{"formula": "Ta11Al4", "sg": "P2/m, no. 10", "xc": "r2SCAN meta-GGA", "unit cell volume [Å³]": 519.3, "number of formula units Z": 2, "volume per atom [Å³]": 17.31}
{"formula": "InAlAsSb", "sg": "P3m1", "xc": "DFT (PBEsol)", "unit cell volume [Å³]": 114.4, "number of formula units Z": 1, "volume per atom [Å³]": 28.59}
{"formula": "V5Mn3", "sg": "P4/mmm", "xc": "r2SCAN meta-GGA", "unit cell volume (8 atoms) [Å³]": 101.0}
{"formula": "MgPaPuO6", "sg": "P-31c, no. 163", "xc": "r2SCAN meta-GGA", "unit cell volume [Å³]": 241.0, "number of atoms in the cell": 18}